| compound | space group | system | theory | remark | result |
|---|---|---|---|---|---|
| ScZrTi | P-6m2 | - | DFT-r2SCAN | - | plasma frequency 3.32 eV; rms Fermi velocity 3.09 ×10⁵ m/s; resistivity times mean free path 14.8 ×10⁻¹⁶ Ω m²; lowest plasma frequency 2.92 eV; highest plasma frequency 4.01 eV; resistivity times mean free path along best axis 10.6 ×10⁻¹⁶ Ω m² |
| Sc2CoNi3 | P63/mmc | - | DFT-r2SCAN | - | nearest neighbours (Co–Ni) 2.42 Å; nearest neighbours (Sc–Ni) 2.82 Å |
| Hf-Mn-Ni compound HfMn2Ni9 | I4/mmm | I4/mmm chemical order, 67% hetero-pairs | DFT-r2SCAN | - | net magnetic moment 0.92 μB/atom |
| HoTiSi | P4/nmm | - | DFT-r2SCAN | - | shear modulus 60.7 GPa; Young's modulus 151 GPa; Poisson ratio 0.24; density 6.57 g/cm³; hydrostatic bulk modulus 96.8 GPa; universal anisotropy index 0.78 |
| TbCrTeO6 | P-31c | - | r2SCAN+U | - | bulk over shear modulus 2.05; longitudinal sound speed 6.46 km/s; transverse sound speed 3.51 km/s; mean sound speed 3.92 km/s; Debye temperature 505 K; minimum lattice thermal conductivity 1.4 W/(m K) |
| Ba3Te2F2 | C2/m | - | r2SCAN+rVV10 | - | field gradient Vzz (Te) 6.57 ×10²¹ V/m²; field gradient's asymmetry (Te) 0.15; field gradient Vzz (F) -0.90 ×10²¹ V/m²; field gradient's asymmetry (F) 0.01 |
| CuFeHf2O6 | P-1 | - | r2SCAN+U | - | net magnetic moment 0.00 μB/atom |
| tetradymite-type Sb2Te2S | R-3m | temperature: 600, bands: hse06, carriers: holes, doping: 19 | perturbation theory (r2SCAN) | - | electronic permittivity, as AMSET was given it 21.1 |
| silver magnesium indium sulfide (AgMg2InS4) | I-42m | hole carriers | r2SCAN + spin-orbit coupling | - | Seebeck coefficient at 600 K (doping 1e+18 per cm³) 792 μV/K; Seebeck coefficient at 600 K (doping 1e+19 per cm³) 594 μV/K; Seebeck coefficient at 600 K (doping 1e+20 per cm³) 397 μV/K; Seebeck coefficient at 600 K (doping 1e+21 per cm³) 207 μV/K |
| nickel molybdenum oxide (NiMoO4) | P2_1/c | - | r2SCAN+U | - | distance to the next valence band of its spin 0.01 eV |
| zirconium sulfide (Zr3S) | Cmcm | - | DFT-r2SCAN | - | resistivity rise at 300 K 0.37 % per K; resistivity at 77 K 9.8 μΩ cm; resistivity of 8nm wire along best of three axes at 300 K 85 μΩ cm; current weighted mean free path at 300 K 4.1 nm; Drude lifetime at 300 K 11 fs; electronic thermal conductivity by Wiedemann Franz at 300 K 11 W/(m K) |
| Cs3C14 | R-3 | (0001) surface | r2SCAN+rVV10 | - | surface energy 0.11 J/m2 |
| BaMgIn3 | I4mm | - | DFT-r2SCAN | - | quadrupole coupling size (Mg) 3.88 MHz; highest NQR line (Mg) 1.16 MHz |
| Mo4InGeC2 | P-6m2 | - | DFT-HSE06 | - | calculated band gap 0.00 eV |
| CaCoSi2O6 | C2/c | - | r2SCAN+U | - | formation energy -2.89 eV/atom |
| Nb-Cu compound Nb8Cu | I4/mmm | - | GFN1-xTB (tight binding) | without LO-TO splitting | highest zone-center phonon frequency 181 cm-1 |
| PrNiGe3 | Cmmm | (111) surface, no spin | DFT-r2SCAN | - | work function 3.72 eV |
| Dy3CuGeSe7 | P6_3 | Zr(Dy) center | r2SCAN with HSE06 band edges | further charges may be stable; 4f levels left out | transition level above valence band (+1/0) 1.62 eV; transition level below conduction band (+1/0) 0.42 eV |
| YScSe2O6F2 | Pm | - | DFT-r2SCAN | - | mean distance from the Y site to its 7 nearest neighbours 2.251 Å |
| Sc6As2P3Se | C2/m | - | DFT-r2SCAN | - | elastic constant (C44) 88.8 GPa; elastic constant (C55) 61.5 GPa; elastic constant (C66) 57.9 GPa; elastic constant (C15) 14.2 GPa; elastic constant (C25) -7.9 GPa; elastic constant (C35) -6.1 GPa |
| P63mc CuI(11-20) on P-421m AgYTe2(001) | - | - | r2SCAN+rVV10 | - | work of separation 0.67 J/m²; shortest distance across 2.53 Å; interface dipole -0.08 eV |
| Pd2SeI2 | P41212 | - | DFT-r2SCAN | - | shear modulus 4 GPa; Young's modulus 11 GPa |
| GaAl3N4 | P-43m | Mg on Ga's site | r2SCAN with HSE06 band edges | further charges may be stable | zero phonon line (electron capture at charge 0) 3.50 eV; relaxation energy (electron capture at charge 0) 0.62 eV; mean phonon energy (electron capture at charge 0) 75 meV; lower bound on the Huang Rhys factor (electron capture at charge 0) 8.3; classical barrier to nonradiative capture (electron capture at charge 0) 3.34 eV; emission peak if radiative (electron capture at charge 0) 2.88 eV |
| Pt(PO4)(OH) | P-1 | - | DFT-r2SCAN | - | calculated band gap 1.98 eV |